crystal	symmetry	theory	lowest q = 0 optical phonon frequency ν_opt (minus sign if imaginary) [1/cm]
tetragonal InHfMg₂	No. 123	HSE06	116.7